Simulation summary

[DFT (r2SCAN)] Al3 Cu1 Y2 [P3m1, no. 156]: Im ε_inter at ħω = 0.5 eV = 34, Im ε_inter at ħω = 0.75 eV = 38, Im ε_inter at ħω = 1 eV = 34, Im ε_inter at ħω = 1.25 eV = 35, Im ε_inter at ħω = 1.5 eV = 23, Im ε_inter at ħω = 2 eV = 17
[DFT (r2SCAN)] P2 Rh2 Sr1 [I4/mmm, no. 139]: Im ε_inter at ħω = 0.5 eV = 35, Im ε_inter at ħω = 0.75 eV = 21, Im ε_inter at ħω = 1 eV = 17, Im ε_inter at ħω = 1.25 eV = 15, Im ε_inter at ħω = 1.5 eV = 12, Im ε_inter at ħω = 2 eV = 11
[DFT (r2SCAN)] Ga4 In1 Pt1 [P2_1/m, no. 11]: Im ε_inter at ħω = 3 eV = 14, Im ε_inter at ħω = 5 eV = 5.6
[DFT (r2SCAN)] Sc5Rh2PdIn2 [P4/mbm]: Im ε_inter at ħω = 3 eV = 14, Im ε_inter at ħω = 5 eV = 9.5
[r2SCAN+rVV10] Bi1 In2 [Fmmm, no. 69]: Im ε_inter at ħω = 0.5 eV = 47, Im ε_inter at ħω = 0.75 eV = 41, Im ε_inter at ħω = 1 eV = 41, Im ε_inter at ħω = 1.25 eV = 71, Im ε_inter at ħω = 1.5 eV = 57, Im ε_inter at ħω = 2 eV = 36
[DFT (r2SCAN)] In1 Ir1 Tb4 [F-43m, no. 216]: Im ε_inter at ħω = 0.5 eV = 75, Im ε_inter at ħω = 0.75 eV = 52, Im ε_inter at ħω = 1 eV = 41, Im ε_inter at ħω = 1.25 eV = 33, Im ε_inter at ħω = 1.5 eV = 21, Im ε_inter at ħω = 2 eV = 15
[DFT (r2SCAN)] Cu1 S4 Ti2 [R-3m, no. 166]: Im ε_inter at ħω = 3 eV = 7.1, Im ε_inter at ħω = 5 eV = 7.6
[DFT (r2SCAN)] Pd3Te2 [Cmcm]: Im ε_inter at ħω = 0.5 eV = 68, Im ε_inter at ħω = 0.75 eV = 45, Im ε_inter at ħω = 1 eV = 37, Im ε_inter at ħω = 1.25 eV = 32, Im ε_inter at ħω = 1.5 eV = 24, Im ε_inter at ħω = 2 eV = 11
[r2SCAN+rVV10] La6 P5 Te1 [C2/m, no. 12]: Im ε_inter at ħω = 0.5 eV = 0.68, Im ε_inter at ħω = 0.75 eV = 0.17, Im ε_inter at ħω = 1 eV = 0.08, Im ε_inter at ħω = 1.25 eV = 0.18, Im ε_inter at ħω = 1.5 eV = 2.6, Im ε_inter at ħω = 2 eV = 7.4
[DFT (r2SCAN)] La3 Ni2 Si3 [Cmcm, no. 63]: Im ε_inter at ħω = 0.5 eV = 52, Im ε_inter at ħω = 0.75 eV = 39, Im ε_inter at ħω = 1 eV = 26, Im ε_inter at ħω = 1.25 eV = 20, Im ε_inter at ħω = 1.5 eV = 19, Im ε_inter at ħω = 2 eV = 17
[DFT (r2SCAN)] B1 Ni6 Y2 [R-3m, no. 166]: Im ε_inter at ħω = 0.5 eV = 77, Im ε_inter at ħω = 0.75 eV = 37, Im ε_inter at ħω = 1 eV = 31, Im ε_inter at ħω = 1.25 eV = 27, Im ε_inter at ħω = 1.5 eV = 28, Im ε_inter at ħω = 2 eV = 27
[DFT (r2SCAN)] Hf3 In3 Nb2 [Immm, no. 71]: Im ε_inter at ħω = 0.5 eV = 62, Im ε_inter at ħω = 0.75 eV = 48, Im ε_inter at ħω = 1 eV = 38, Im ε_inter at ħω = 1.25 eV = 28, Im ε_inter at ħω = 1.5 eV = 26, Im ε_inter at ħω = 2 eV = 28
[DFT (r2SCAN)] Ga3 Ge1 La2 [P-6m2, no. 187]: Im ε_inter at ħω = 0.5 eV = 3.8, Im ε_inter at ħω = 0.75 eV = 4.5, Im ε_inter at ħω = 1 eV = 14, Im ε_inter at ħω = 1.25 eV = 29, Im ε_inter at ħω = 1.5 eV = 30, Im ε_inter at ħω = 2 eV = 18
[DFT (r2SCAN)] Ge1 P3 [R-3m, no. 166]: Im ε_inter at ħω = 0.5 eV = 12, Im ε_inter at ħω = 0.75 eV = 25, Im ε_inter at ħω = 1 eV = 36, Im ε_inter at ħω = 1.25 eV = 16, Im ε_inter at ħω = 1.5 eV = 8.1, Im ε_inter at ħω = 2 eV = 9.5
[DFT (r2SCAN)] Sr2CaSn9 [P4/mmm]: Im ε_inter at ħω = 0.5 eV = 185, Im ε_inter at ħω = 0.75 eV = 124, Im ε_inter at ħω = 1 eV = 86, Im ε_inter at ħω = 1.25 eV = 47, Im ε_inter at ħω = 1.5 eV = 38, Im ε_inter at ħω = 2 eV = 18
[DFT (r2SCAN)] Au7 Ca1 Zn5 [Imm2, no. 44]: Im ε_inter at ħω = 0.5 eV = 110, Im ε_inter at ħω = 0.75 eV = 69, Im ε_inter at ħω = 1 eV = 59, Im ε_inter at ħω = 1.25 eV = 39, Im ε_inter at ħω = 1.5 eV = 28, Im ε_inter at ħω = 2 eV = 16